First-principles data

Formula; Space group; Case; Functional; Result
orthorhombic CaLaO4B; Pnma, No. 62; temperature: 300 K; r²SCAN; force from third-order IFCs as % of that from second-order IFCs at classical thermal displacements 14
V4Co5Sb5; I-4; at 600 K; r²SCAN; "force from third-order IFCs as % of that from second-order IFCs at classical thermal displacements 18; 100 × τ_4ph⁻¹/τ_total⁻¹ for heat-carrying modes 5; percentage of lattice thermal conductivity from wave-like tunnelling 4"
rhombohedral CrP2Se6; R3, No. 146; temperature: 600 K; r2SCAN+rVV10; "force from third-order IFCs as % of that from second-order IFCs at classical thermal displacements 27; 100 × τ_4ph⁻¹/τ_total⁻¹ for heat-carrying modes 11; percentage of lattice thermal conductivity from wave-like tunnelling 6"
WC-type ZrTe; -; temperature: 300 K; r²SCAN; "force from third-order IFCs as % of that from second-order IFCs at classical thermal displacements 14; 100 × τ_4ph⁻¹/τ_total⁻¹ for heat-carrying modes 5; percentage of lattice thermal conductivity from wave-like tunnelling 0.00"
orthorhombic MnBaO2Br; Cmcm, No. 63; temperature: 600 K; r2SCAN+U; "force from third-order IFCs as % of that from second-order IFCs at classical thermal displacements 25; 100 × τ_4ph⁻¹/τ_total⁻¹ for heat-carrying modes 25; percentage of lattice thermal conductivity from wave-like tunnelling 10"
triclinic Ni9CuO10; P-1, No. 2; temperature: 300 K; r2SCAN+U; "force from third-order IFCs as % of that from second-order IFCs at classical thermal displacements 18; 100 × τ_4ph⁻¹/τ_total⁻¹ for heat-carrying modes 9"
rhombohedral Y3O3S; R-3, No. 148; temperature: 600 K; r²SCAN; "force from third-order IFCs as % of that from second-order IFCs at classical thermal displacements 20; 100 × τ_4ph⁻¹/τ_total⁻¹ for heat-carrying modes 5; percentage of lattice thermal conductivity from wave-like tunnelling 7"
orthorhombic ThLiKSe3; Cmcm, No. 63; temperature: 300 K; r2SCAN+rVV10; "force from third-order IFCs as % of that from second-order IFCs at classical thermal displacements 22; 100 × τ_4ph⁻¹/τ_total⁻¹ for heat-carrying modes 16; percentage of lattice thermal conductivity from wave-like tunnelling 6"
monoclinic NiNb2Se2S4; C2/m, No. 12; temperature: 600 K; r2SCAN+rVV10; "force from third-order IFCs as % of that from second-order IFCs at classical thermal displacements 22; 100 × τ_4ph⁻¹/τ_total⁻¹ for heat-carrying modes 8; percentage of lattice thermal conductivity from wave-like tunnelling 2"
RbLuBeF6; P21/m; at 300 K; r²SCAN; "force from third-order IFCs as % of that from second-order IFCs at classical thermal displacements 18; 100 × τ_4ph⁻¹/τ_total⁻¹ for heat-carrying modes 14; percentage of lattice thermal conductivity from wave-like tunnelling 15"
BaSr2Te3; P-3m1; at 300 K; r2SCAN+rVV10; "force from third-order IFCs as % of that from second-order IFCs at classical thermal displacements 21; 100 × τ_4ph⁻¹/τ_total⁻¹ for heat-carrying modes 15; percentage of lattice thermal conductivity from wave-like tunnelling 2"
hexagonal Ru7Co; P-6m2, No. 187; temperature: 300 K; r²SCAN; "force from third-order IFCs as % of that from second-order IFCs at classical thermal displacements 13; 100 × τ_4ph⁻¹/τ_total⁻¹ for heat-carrying modes 13; percentage of lattice thermal conductivity from wave-like tunnelling 1"
tetragonal NiAs2O4; P4_2/mbc, No. 135; temperature: 600 K; r2SCAN+U; "force from third-order IFCs as % of that from second-order IFCs at classical thermal displacements 22; 100 × τ_4ph⁻¹/τ_total⁻¹ for heat-carrying modes 21; percentage of lattice thermal conductivity from wave-like tunnelling 16"
orthorhombic Er2S3; Pnma, No. 62; temperature: 300 K; r²SCAN; "force from third-order IFCs as % of that from second-order IFCs at classical thermal displacements 15; 100 × τ_4ph⁻¹/τ_total⁻¹ for heat-carrying modes 5; percentage of lattice thermal conductivity from wave-like tunnelling 6"
cubic CoMnTiGe; F-43m, No. 216; temperature: 300 K; r²SCAN; "force from third-order IFCs as % of that from second-order IFCs at classical thermal displacements 10; 100 × τ_4ph⁻¹/τ_total⁻¹ for heat-carrying modes 10; percentage of lattice thermal conductivity from wave-like tunnelling 0.00"
B2 CuPd; -; temperature: 300 K; r²SCAN; "force from third-order IFCs as % of that from second-order IFCs at classical thermal displacements 20; 100 × τ_4ph⁻¹/τ_total⁻¹ for heat-carrying modes 9; percentage of lattice thermal conductivity from wave-like tunnelling 2"